Formula  Symmetry  Theory  Result
Pt₃Rh₃V₂  Pm  r2SCAN  V 3d partial density of states at the Fermi level per eV per V atom 0.80; Rh 4d partial density of states at the Fermi level per eV per Rh atom 0.95; Pt 5d partial density of states at the Fermi level per eV per Pt atom 0.64
Al₃V₂  P4/m  r2SCAN  V 3d partial density of states at the Fermi level per eV per V atom 1.31; Al 3p partial density of states at the Fermi level per eV per Al atom 0.13
AuCa₄Ge₃  Pmm2  r2SCAN  Ca 3d partial density of states at the Fermi level per eV per Ca atom 0.42; Au 5d partial density of states at the Fermi level per eV per Au atom 0.12; Ge 4s partial density of states at the Fermi level per eV per Ge atom 0.021; Ge 4p partial density of states at the Fermi level per eV per Ge atom 0.52
BaNiIrP2  I-4m2  r2SCAN  Ba 5d partial density of states at the Fermi level per eV per Ba atom 0.56; Ni 3d partial density of states at the Fermi level per eV per Ni atom 0.86; Ir 5d partial density of states at the Fermi level per eV per Ir atom 0.71; P 3p partial density of states at the Fermi level per eV per P atom 0.44